LaNi4Au8 [I4/mmm]; r2SCAN meta-GGA (remark: the magnetic order is undecided); magnetic moment 0.00 μB per formula unit
Y2Mn2IrRuGe4 [C222]; HSE06 hybrid DFT (remark: another spin order may be lower); magnetic moment 6.90 μB per formula unit
Y4NiGa [P21/m]; r2SCAN meta-GGA; magnetic moment 0.00 μB per formula unit
LuV2Zn4 [I4/mmm]; r2SCAN meta-GGA; magnetic moment 0.00 μB per formula unit
TiTaRu4GaGe [P4/mmm]; HSE06 hybrid DFT; magnetic moment 0.00 μB per formula unit
Pt2Fe5Pd [Imm2]; HSE06 hybrid DFT (remark: another spin order may be lower); magnetic moment 16.49 μB per formula unit
BaFe2TiO6 [P4/mmm]; DFT (PBEsol) (remark: doubtful; another spin order may be lower); magnetic moment 4.65 μB per formula unit
DyIBr [P21/m]; TM (remark: another spin order may be lower); magnetic moment 4.27 μB per formula unit